* monoclinic CaAu2GeS2Se2 (#5), +2.4% biaxial strain in the (100) plane: rev-vdW-DF2 calculated direct gap E_g,dir 0.899 eV